First-principles data

thallium palladium sulfide (TlPd<sub>2</sub>S<sub>3</sub>) [R-3m, #166] was studied in r2SCAN + spin-orbit coupling, where its valence-band spin splitting Δ<sub>v</sub> equals 0.00 meV, its valence-band spin-splitting coefficient α equals 0.00 eV Å, its energy separation of the spin-split conduction bands equals 0.00 meV and its spin-splitting parameter α of the conduction band equals 0.00 eV Å.